First-principles data

| Crystal | Space group | Functional | Imaginary part of the dielectric constant due to interband transitions at 3 eV | Imaginary part of the dielectric constant due to interband transitions at 5 eV |
|---|---|---|---|---|
| Hf2WNi | P4/mmm | r²SCAN | 15 | 14 |